[r2SCAN] TlAu(IO3)4 [C2]: distance to the next valence band = 0.41 eV
[r2SCAN+rVV10] triclinic C₁₆H₁₇AlBrNS [P1̄]: distance to the next valence band = 0.01 eV
[r2SCAN+rVV10] BaCa2P2 [P-3m1]: distance to the next valence band = 0.00 eV
[r2SCAN+rVV10] triclinic C₁₀H₁₀N₄O₂ [P1̄]: distance to the next valence band = 0.02 eV
[r2SCAN+rVV10] rhombohedral Rb₃NbPoSe₃ [R3m]: distance to the next valence band = 0.00 eV
[r2SCAN+rVV10] monoclinic C₂H₂O₄·2H₂O [P2₁/c]: distance to the next valence band = 0.00 eV
[r2SCAN] monoclinic CaCuSbSe₃ [P2₁/m]: distance to the next valence band = 0.24 eV
[r2SCAN] orthorhombic P₄ON₆ [Pnnm]: distance to the next valence band = 0.00 eV
[r2SCAN+rVV10] triclinic CdInAlTeSe₃ [P1]: distance to the next valence band = 0.19 eV
[r2SCAN+rVV10] trigonal ordered Cs₀.₅Na₀.₅AgSe [P3̄m1]: distance to the next valence band = 0.00 eV
[r2SCAN+rVV10] rhombohedral yttrium gallium selenide YGaSe₂ [R3̄m]: distance to the next valence band = 1.79 eV
[r2SCAN+rVV10] triclinic ZnInAlTe₃Se [P1]: distance to the next valence band = 0.03 eV
[r2SCAN+rVV10] rhombohedral ordered Rb₀.₆₂₅K₀.₃₇₅H [R3̄m]: distance to the next valence band = 0.00 eV
[r2SCAN+rVV10] RbBaBr3 [Pnma]: distance to the next valence band = 0.00 eV
[r2SCAN] triclinic BaZr(IO₃)₆ [P1̄]: distance to the next valence band = 0.00 eV
[r2SCAN] trigonal potassium lithium lead fluoride KLiPbF₆ [P3̄1c]: distance to the next valence band = 0.00 eV
[r2SCAN+rVV10] trigonal francium rubidium sodium antimonide FrRbNaSb [P3̄m1]: distance to the next valence band = 0.00 eV
[r2SCAN] monoclinic Ho₂SiO₅ [P2₁/c]: distance to the next valence band = 0.00 eV
[r2SCAN+rVV10] rhombohedral potassium lithium lanthanum bromide KLi₂LaBr₆ [R3]: distance to the next valence band = 0.00 eV
[r2SCAN] melilite-type Ca₂MgSi₂O₇: distance to the next valence band = 0.00 eV
[r2SCAN+rVV10] orthorhombic K₃NbO₂S₂ [Fmm2]: distance to the next valence band = 0.34 eV
[r2SCAN+rVV10] K3MoO(SH)S3 [Pmn21]: distance to the next valence band = 0.00 eV
[r2SCAN+rVV10] triclinic C₁₄H₂₂O₈P₂S₂ [P1̄]: distance to the next valence band = 0.20 eV
[r2SCAN] rhombohedral Ag₆TeO₆ [R3̄]: distance to the next valence band = 0.18 eV
[r2SCAN+rVV10] monoclinic BaAs₂S₄ [Cc]: distance to the next valence band = 0.09 eV
[r2SCAN+rVV10] KBiGeS4 [P21/c]: distance to the next valence band = 0.00 eV
[r2SCAN+rVV10] monoclinic C₁₀H₁₀Cl₂Cr₂N₂O₆ [P2₁/c]: distance to the next valence band = 0.00 eV
[r2SCAN] KUO3Br [Cmcm]: distance to the next valence band = 0.23 eV
[r2SCAN] trigonal rubidium bismuth protactinium oxide Rb₃Bi₂PaO₉ [P3̄m1]: distance to the next valence band = 0.00 eV
[r2SCAN] monoclinic RbPHS₃ [C2/m]: distance to the next valence band = 0.22 eV
[r2SCAN] monoclinic Cu₂SiSe₃ [Cc]: distance to the next valence band = 0.07 eV
[r2SCAN+rVV10] Sr2AuP [Fm-3m]: distance to the next valence band = 0.97 eV